Task: estimate the r²SCAN result for CaIrSiN (P4/nmm).
Answer: Vzz(Ca) -2.53 ×10²¹ V/m², asymmetry parameter of the electric field gradient at Ca 0.00, magnitude of CQ(Ca) 2.50 MHz, highest zero-field quadrupole resonance frequency of the Ca nuclei 0.535 MHz, Vzz(Si) -4.88 ×10²¹ V/m² and asymmetry parameter of the electric field gradient at Si 0.00

Q: What does B3LYP give for BaAs (P6̄m2) (lattice fixed to that of BaSb)?
A: The calculated minimum direct band gap is 1.627 eV.

Q: What does r²SCAN give for Zr₃BS₂ (C2/m) (remark: metallic, and in good metals electrons carry most of the heat)?
A: The B/G is 1.62, the longitudinal sound velocity is 6.53 km/s, the shear sound velocity is 3.81 km/s, the mean sound speed is 4.22 km/s, the Debye temperature is 487 K and the minimal lattice thermal conductivity (k_min) is 1.2 W/(m K).

Task: estimate the HSE06 result for Nb₂MoO₈ (C2/m).
Answer: calculated bandgap energy 0.79 eV

Task: estimate the r²SCAN result for Ca₁₁Al₁₄O₃₂ (C2) (remark: signs depend on the cell's orientation).
Answer: r12 (ionic) 0.34 pm/V, r61 (ionic) 0.34 pm/V, r22 (ionic) -0.23 pm/V, r63 (ionic) 0.18 pm/V, r52 (ionic) 0.13 pm/V and r41 (ionic) 0.10 pm/V

Q: What does PBEsol+DMFT give for a slab model of the (001) surface of Fe₃Pt₂ (t_film ≈ 9 Å, surface ∥ parent {100}_cubic, outermost Fe → Ru)?
A: The largest screened d-shell local moment in the paramagnetic phase is 2.504 μB and the largest unscreened (instantaneous) d-shell local moment is 2.749 μB.

Task: estimate the HSE06 with spin–orbit coupling result for PbS₃ (P2₁/m).
Answer: intrinsic carrier concentration ni at room temperature 7.4e+13 per cm³, intrinsic carrier concentration ni at T = 600 K 7.9e+16 per cm³ and intrinsic carrier concentration ni at T = 900 K 1.2e+18 per cm³

Q: What does r²SCAN give for amorphous Co89Zr11 (remark: a learned potential made the glass; some cells are partly ordered)?
A: The harmonic cV at 500 K is 0.388 kJ/(kg K) and the harmonic cV at 600 K is 0.391 kJ/(kg K).

Q: What does r2SCAN+rVV10 give for AuCl (I41/amd)?
A: The Vzz(Cl) is -19.2 ×10²¹ V/m², the asymmetry parameter of the electric field gradient at Cl is 0.22, the magnitude of CQ(Cl) is 37.9 MHz and the highest zero-field quadrupole resonance frequency of the Cl nuclei is 19.1 MHz.

Q: What does r2SCAN+rVV10 give for AgC₂N₃ (silver dicyanamide) (P3₁21)?
A: The B/G is 4.24, the longitudinal sound velocity is 2.85 km/s, the shear sound velocity is 1.21 km/s, the mean sound speed is 1.36 km/s, the Debye temperature is 171 K and the minimal lattice thermal conductivity (k_min) is 0.52 W/(m K).

Q: What does r2SCAN+rVV10 with HSE06 band edges give for the point defect Hᵢ in YSbS₃ (P2₁/m)?
A: The (+/-) charge transition level above the VBM is 1.02 eV and the (+/-) charge transition level below the CBM is 0.36 eV.

Q: What does r²SCAN give for EuThF₆ (Cmme)?
A: The calculated smallest direct gap is 1.11 eV and the calculated Eg^SOC is 0.79 eV.

Task: estimate the r2SCAN+rVV10 result for orthorhombic InSbS₃(001) covered by tetragonal Nb₅Se₄(110) (remark: this method failed a lab check: work of separation).
Answer: separation work 0.446 J/m²

Task: estimate the HSE06 result for interstitial Co (Coᵢ) diffusion in ordered zinc-blende SiGe (charge state +1, unpaired electrons: 2).
Answer: three-dimensional migration energy 0.76 eV

Task: estimate the r2SCAN+rVV10 result for KLiHg₂Cl₆ (R3̄).
Answer: electron effective mass mn* (density of states) 0.64 m0, 300 K effective density of conduction-band states NC 1.3e+19 per cm³, energy separation between the two lowest conduction bands 0.85 eV, hole effective mass 4.3 m0, m*_DOS,h 14 m0 and effective density of states at the valence band edge at room temperature 1.3e+21 per cm³

Q: What does r2SCAN+rVV10 with HSE06 band edges give for the orthorhombic GeAsSe(001)/cubic Dy₂O₃(110) heterojunction (remark: 4f levels left out)?
A: The valence band step from Dy₂O₃ to GeAsSe is 0.85 eV and the conduction band step from Dy₂O₃ to GeAsSe is -2.36 eV.